The 193Ir Mössbauer spectrum of calcium rhodium iridium nitride (Ca2RhIrN2) [Pmmm] was studied in DFT (r2SCAN), where its Ir isomer shift relative to Ir metal equals 1.64 mm/s.